Computed values

We ran r²SCAN+rVV10 on cubic NaBr (100) deposited on cubic ZrOS (100) and found that its work per unit area to separate the interface into two free surfaces is 0.829 J m-2, its shortest nearest-neighbour distance across the interface is 2.39 Å and its dipole-induced potential shift at the interface is -0.163 eV.
We ran r²SCAN+rVV10 on hexagonal Ho (0001) deposited on hexagonal Tb (0001) and found that its work per unit area to separate the interface into two free surfaces is 2.55 J m-2, its shortest nearest-neighbour distance across the interface is 3.50 Å and its Φ(Ho) − Φ(Tb) is -0.0216 eV.